Calculated properties

## rhombohedral AuCuMg4Rh2 in R-3m
r2SCAN meta-GGA results
spectral position of the reflectivity minimum: 500 nm
reflectance at the dip minimum: 50 %

## orthorhombic hafnium titanate in Cmmm, (110) surface, terminated by O over Hf, from the bulk band edges
HSE06 hybrid DFT results
surface ionization potential: 8.76 eV

## wurtzite BeSe in P63mc, Mn on Be's site
r2SCAN with HSE06 band edges results
remark: further charges may be stable
(−/0) thermodynamic transition level above the valence band edge: 3.73 eV
(−/0) thermodynamic transition level below the conduction band edge: 0.39 eV

## tetragonal AlGa4Ni3Y2 in P-4m2
r2SCAN meta-GGA results
D(EF): 0.53 per eV per atom

## Ba4Sb2O(001) covered by cubic ZnS(100)
r2SCAN+rVV10 results
ideal work of separation (W_sep): 1.44 J m-2
shortest interatomic distance across the interface: 2.53 Å
dipole potential step across the interface: 0.80 eV

## triclinic C24H32N2O4 in P-1
r2SCAN+rVV10 results
principal EFG component Vzz at the N site: -7.25 ×10²¹ V/m²
asymmetry parameter η of the N EFG tensor: 0.06
absolute value of the nuclear quadrupole coupling constant of nitrogen: 3.58 MHz
position of the highest-frequency peak in the nitrogen NQR spectrum: 2.74 MHz

## orthorhombic Hf2MnPt4V in Cmmm, using the Mo2MnVPt4 cell parameters
GGA-PBEsol results
net magnetization: 0.30 μ_B/atom

## monoclinic Ca3N6Nb2Zr in C2/m
r2SCAN meta-GGA results
principal EFG component Vzz at the Zr site: 1.20 ×10²¹ V/m²
asymmetry parameter η of the Zr EFG tensor: 0.05
absolute value of the nuclear quadrupole coupling constant of zirconium: 5.10 MHz
position of the highest-frequency peak in the zirconium NQR spectrum: 1.53 MHz
principal EFG component Vzz at the Nb site: -1.32 ×10²¹ V/m²
asymmetry parameter η of the Nb EFG tensor: 0.03

## tetragonal As2HfV2Zr in I4mm
r2SCAN meta-GGA results
mean Hf Bader volume: 15.5 Å³
mean Zr Bader volume: 15.1 Å³
mean V Bader volume: 12.3 Å³
mean As Bader volume: 22.1 Å³

## LaN(100) covered by Bi2GeTe4(0001)
r2SCAN+rVV10 results
ideal work of separation (W_sep): 0.65 J m-2
shortest interatomic distance across the interface: 2.12 Å
dipole potential step across the interface: 1.63 eV

## cubic indium oxide, F_{i}–Ga_{In}
PBE0 results
remark: Ga_In–F_i(+2) can rearrange into a lower defect; Ga_In–F_i(+1) can rearrange into a lower defect; Ga_In–F_i(+1) is lower with its parts further apart; Ga_In–F_i can rearrange into a lower defect
(+/2+) thermodynamic transition level above the valence band edge: 0.63 eV

## cubic Mg6S8Zr in Fm-3m
PET-OMAD-S+D3(BJ) (machine-learned potential) results
lowest optical-branch frequency at the BZ center (negative for an imaginary mode): 96.49 1/cm
isotropic average of the lattice thermal conductivity tensor at 300 K: 5.577 W/m-K
average lattice thermal conductivity of the isotopically pure crystal at 300 K: 5.673 W/m-K

## monoclinic HgLiO in C2/m
r2SCAN+rVV10 shifted to the HSE06 gap results
n∞: 2.52
ion-clamped dielectric constant: 6.36
index of refraction n for 589 nm light: 2.80
long-wavelength birefringence: 0.452
birefringence at 589 nm: 0.533
direct absorption edge (α = 1 μm⁻¹): 2.62 eV

## trigonal Ba3Ir2O9Sc in P-3m1
r2SCAN meta-GGA results
magnetic ordering (Curie) temperature: 340 K
MFA critical temperature Tc: 690 K
Curie–Weiss temperature: 690 K
magnon bandwidth W: 600 meV

## tetragonal B2FeIr5Sc2 in P4/mbm
r2SCAN meta-GGA results
plasma frequency ωp: 2.31 eV
root mean square (RMS) electron velocity on the Fermi surface: 3.38 ×10⁵ m/s
interconnect figure of merit ρλ: 33.2 ×10⁻¹⁶ Ω m²
minimum unscreened plasma frequency: 1.94 eV
largest principal value of ωp: 2.92 eV
ρλ along the most favorable axis: 19.6 ×10⁻¹⁶ Ω m²

## tetragonal gadolinium ditelluride in P4/nmm, +1% uniaxial strain parallel to [001]
GGA-PBEsol results
a-axis length: 4.378 Å
unit-cell parameter c: 8.935 Å
calculated density: 7.998 g/cm³
mean nearest-neighbor separation: 3.165 Å
smallest first-neighbour distance of gadolinium: 3.200 Å
maximum first-shell bond length around gadolinium: 3.270 Å

## trigonal As2Rb2S6Zr in P-3
r2SCAN+rVV10 results
mh* (ab plane): 1.2 m0
c-axis hole effective mass: 11 m0

## tetragonal Al4Au3InLa2 in P-4m2
r2SCAN meta-GGA results
unscreened intraband plasma energy: 4.61 eV
lowest principal unscreened plasma frequency: 3.15 eV
energy of the lowest plasmon mode: 12.76 eV
solar absorptance of an opaque sample: 43 %
T_vis of a 10 nm film: 25 %
width of the energy range where the principal components of Re ε differ in sign: 0.00 eV

## tetragonal AgI4Tl in I-4, under 3 GPa
r2SCAN meta-GGA results
remark: doubtful
average ε∞: 6.739
zero-frequency electronic refractive index (directional average): 2.596

## triclinic As16S17 in P1, (01-2) surface
r2SCAN+rVV10 results
surface energy per unit area: 0.15 J m-2

## Nd2BC in C2/m
r2SCAN+rVV10 results
D(EF): 0.54 per eV per atom

## orthorhombic Al3La4Ni in Pmm2
HSE06 hybrid DFT results
DOS within ~0.2 eV of EF: 0.751 states/eV per atom

## Ga0.75In0.25Sb–In0.5625Ga0.4375As0.875Sb0.125 heterointerface, coherently strained to (001)-oriented InAs
HSE06+SOC results
Ec(second layer) - Ec(first layer): -0.710 eV
Ev(first layer) - Ev(second layer): 0.457 eV
theoretical band gap Eg of the first layer: 0.411 eV
theoretical band gap Eg of the second layer: 0.159 eV

## tetragonal MgPt2Sb2Zr in I-42d
r2SCAN meta-GGA results
C11: 186 GPa
C12: 92.6 GPa
C13: 90.0 GPa
C33: 185 GPa
C44: 66.1 GPa
C66: 61.1 GPa